r²SCAN with spin-orbit coupling gives LaBi2Te2I5 (Pm) a Rashba coefficient of the conduction edge in r2SCAN of 2.42 eV Å, a share of the conduction edge's spins on one axis in r2SCAN of 50 %, an overall share of the conduction edge's spins on one axis in r2SCAN of 50 % and a valley splitting of the valence edge in r2SCAN of 0.000 meV.